First-principles data

Compound, Space group, Case, experiment, Method, Remark, Result
BaTa2F12, "P1, no. 1", -, -, DFT-r2SCAN, -, elastic constant (C11) 26.1 GPa; elastic constant (C12) 14.6 GPa; elastic constant (C13) 13.7 GPa; elastic constant (C22) 26.6 GPa; elastic constant (C23) 17.6 GPa; elastic constant (C33) 50.0 GPa
Ti0.51La0.3Ba0.12Zr0.07O1.73 glass, -, -, -, r2SCAN with HSE06's shift, a learned potential made the glass, calculated Tauc gap 4.510 eV; refractive index at 633 nm 2.129
Ba3In2O5Se, P4/mmm, holes, -, HSE06 + spin-orbit coupling, -, highest power factor over relaxation time (300 K) 4.8 ×10¹⁰ W/(m K² s); highest power factor over relaxation time (600 K) 17 ×10¹⁰ W/(m K² s); highest power factor over relaxation time (900 K) 30 ×10¹⁰ W/(m K² s)
CoV2O6, "P21/c, no. 14", -, -, r2SCAN+U, -, Curie Weiss temperature 2.7 K
CrAu2Pd, "P4/mmm, no. 123", -, -, MACE-MPA-0 (machine-learned potential), without LO-TO splitting, top optical phonon 189 cm⁻¹
TiFePd4, "Cmmm, no. 65", -, -, DFT-r2SCAN, -, field gradient Vzz (Ti) 0.18 ×10²¹ V/m²; field gradient's asymmetry (Ti) 0.77; quadrupole coupling size (Ti) 1.07 MHz; highest NQR line (Ti) 0.215 MHz; field gradient Vzz (Fe) 5.68 ×10²¹ V/m²; field gradient's asymmetry (Fe) 0.08
Ba2H2Se, "P-3m1, no. 164", -, -, r2SCAN+rVV10 shifted to the HSE06 gap, -, refractive index at 589 nm (across c) 2.08; refractive index at 589 nm (along c) 2.12
ordered Ba0.5Sr0.5NiZnGe2, "C222, no. 21", at a pressure of 4 GPa, -, DFT-r2SCAN, -, density of states within about 0.2 eV of the Fermi level 0.456 states/eV per atom
ordered Ba0.75Sr0.25Zn, "P4/mmm, no. 123", -, -, DFT-r2SCAN, -, width of hyperbolic range 0.00 eV; mean interband ε2 from 800 to 2500 nm 25
Rb4La3YS8, "R-3m, no. 166", -, -, r2SCAN+rVV10, without LO-TO splitting, top optical phonon 264 cm⁻¹
Co2Si(001) (Pnma) on top of BiVO4(010) (Pbcn), -, -, -, r2SCAN+rVV10, -, shortest distance across 1.72 Å; interface dipole -0.701 eV
MnRuSn, "C2/m, no. 12", -, -, DFT-r2SCAN, -, energy of formation -0.1 eV per atom
Ba2Au6GeSb, "C2/m, no. 12", 121Sb nuclear gamma resonance (NGR) spectrum, -, DFT-r2SCAN, -, isomer shift against InSb (Sb) -0.41 mm/s; quadrupole coupling (Sb) -9.73 mm/s; field gradient Vzz (Sb) 22.2 ×10²¹ V/m²; field gradient's asymmetry (Sb) 0.62
NiIr2Se5, Cmcm, -, -, DFT-HSE06, -, sizes of the largest moments within atomic spheres (Ni) 0.93 μB; sizes of the largest moments within atomic spheres (Ir) 0.10 μB
C17H16Br2N2O2Zn, "P-1, no. 2", -, -, r2SCAN+rVV10, -, mean Bader charge (N) -1.21 e; mean Bader charge (H) 0.07 e; mean Bader charge (Zn) 1.33 e; mean Bader charge (C) 0.16 e; mean Bader charge (O) -1.26 e; mean Bader charge (Br) -0.11 e
Mg3Co2Ga3, "Pnma, no. 62", -, -, DFT-r2SCAN, -, field gradient Vzz (Co) 3.40 ×10²¹ V/m²; field gradient's asymmetry (Co) 0.35; quadrupole coupling size (Co) 34.5 MHz; highest NQR line (Co) 7.31 MHz
VMnAl, "I4mm, no. 107", -, -, DFT-r2SCAN, -, interband ε2 (0.5 eV) 56; interband ε2 (0.75 eV) 18; interband ε2 (1 eV) 13; interband ε2 (1.25 eV) 21; interband ε2 (1.5 eV) 26; interband ε2 (2 eV) 24
CsRbTe5, "Cm, no. 8", -, -, r2SCAN+rVV10, -, gap slope with pressure -141 meV/GPa; calculated gap slope with log volume 2.52 eV; calculated least direct gap slope with log volume 3.28 eV; hydrostatic bulk modulus 17.8 GPa
AgZn3GaS5, C2221, (150) surface, -, DFT-r2SCAN, -, surface energy 0.5 J/m²
NaBa3NbO6, R-3c, at 300 K, -, DFT-r2SCAN, -, lattice thermal conductivity within one 100 nm grain (a) 2.1 W/(m K); lattice thermal conductivity within one 100 nm grain (b) 2.1 W/(m K); lattice thermal conductivity within one 100 nm grain (c) 2.4 W/(m K)
Th3Pd2Si4 (001), "C2/m, no. 12", -, -, DFT-r2SCAN, -, surface energy 1.4 J/m²
Mg2Au5Ga, "Pbam, no. 55", -, -, DFT-r2SCAN, -, permittivity at 633 nm (ε1) -21; permittivity at 633 nm (ε2) 16
AlPS4, "P222, no. 16", -, -, r2SCAN and r2SCAN+rVV10, signs depend on the cell's orientation, electrons' part of the Pockels coefficient (r52) 0.21 pm/V; electrons' part of the Pockels coefficient (r41) 0.20 pm/V; electrons' part of the Pockels coefficient (r63) 0.19 pm/V
SrAg2Te2, I4/mmm, -, -, HSE03, -, calculated smallest direct gap 1.113 eV
Y12Ni5Ga, "Immm, no. 71", -, -, DFT-r2SCAN, -, interband ε2 (0.5 eV) 56; interband ε2 (0.75 eV) 44; interband ε2 (1 eV) 39; interband ε2 (1.25 eV) 30; interband ε2 (1.5 eV) 26; interband ε2 (2 eV) 17
HgGeF6, "R-3, no. 148", -, -, DFT-r2SCAN, -, energy above hull 0.0 meV/atom; cohesive energy 3.48 eV/atom; density 6.00 g/cm³; formation energy with spin-orbit coupling -2.268 eV/atom
Bi2GeO5, "Cmc21, no. 36", -, "Bi2GeO5 (orthorhombic, Cmc21): optical gap = 3.35 eV (powder, nanostructure, from absorption edge near 370 nm, nanosheet microflowers, UV-vis diffuse reflectance)", DFT-HSE06, -, calculated least direct gap 3.87 eV; density 7.96 g/cm³; energy above competing phases 20 meV/atom
P21/m TaSe3(001) on P-4m2 Ga2AsP(100) [zincblende (110)], -, -, -, r2SCAN+rVV10, this method failed a lab check: work of separation, work of separation 0.44 J/m²
Re3Fe2, "P4132, no. 213", -, -, r2SCAN + spin-orbit coupling, -, "orbital moments (spins along a, Fe) 0.147 μB"
RhRuO4, "Cmmm, no. 65", -, -, DFT-r2SCAN, -, states at the Fermi level 0.24 per eV per atom
"Al(111) (Fm-3m) on top of Mo3Al2C(100) (P4132), fit 3", -, -, -, r2SCAN+rVV10, -, work of separation 3.43 J/m²; shortest distance across 1.97 Å; contact potential -0.231 eV
Fe6O7F5, "C2, no. 5", T = 300 K, -, r2SCAN+U, -, lattice thermal conductivity within one 100 nm grain (a) 3.9 W/(m K); lattice thermal conductivity within one 100 nm grain (b) 5.3 W/(m K); lattice thermal conductivity within one 100 nm grain (c) 3.2 W/(m K)